Simulation summary

calcium aluminum titanium nitride (CaAl2TiN4) (Pc); HSE06; V/N: 12.3 A^3/atom
Ga4AlAs2Bi3 (Imm2); PET-OMat-S (machine-learned potential) (remark: without LO-TO splitting); highest optical phonon frequency at Γ: 307 1/cm
CsNa2SbS4 (I-42m); r2SCAN+rVV10; V/N: 29.3 A^3/atom
SrCu2GeSe4 (Ama2), Li on Sr's site; HSE06; E(0/-1) - E_VBM: 0.09 eV; E_CBM - E(0/-1): 1.61 eV
Ti3VCN3(11-20) slab (R3m), 7.4 Å film; HSE06; electron work function: 3.31 eV
CoSbS2 (R-3m); r²SCAN; distance between the nearest cobalt and sulfur atoms: 2.25 Å; distance between the nearest antimony and sulfur atoms: 2.73 Å
Nb2VPd (P4/mmm); r²SCAN; E_f: -0.12 eV/atom
barium copper tin sulfide (BaCuSn2S4) (Cmcm); r²SCAN; ε2^inter(0.5 eV): 7.8; ε2^inter(0.75 eV): 8.4; ε2^inter(1 eV): 5.0; ε2^inter(1.25 eV): 5.0; ε2^inter(1.5 eV): 3.4; ε2^inter(2 eV): 2.8
rubidium gadolinium manganese selenide (RbGdMnSe3) (Cmcm); r2SCAN+rVV10; V/N: 29.0 A^3/atom
Rb2TeBr4I2 (I4/m); HSE06; computed minimum vertical band gap: 2.803 eV; directionally averaged hole effective mass (harmonic mean): 1.166 m_e; Voigt–Reuss–Hill shear modulus: 3.56 GPa; aggregate Young's modulus Y (VRH): 9.19 GPa; elastic stiffness constant C11: 11.85 GPa; elastic stiffness constant C12: 3.41 GPa
Ti-Mo-Fe compound TiMo4Fe3 (R-3m); r²SCAN; computed band-gap energy: 0.00 eV
Lu3CuO6 (P-1); r²SCAN; square root of the a-axis mean-square displacement of O at 298 K: 0.078 Å; b-axis RMS displacement of O at 298 K: 0.073 Å; root-mean-square displacement of oxygen along the c axis at 298 K: 0.079 Å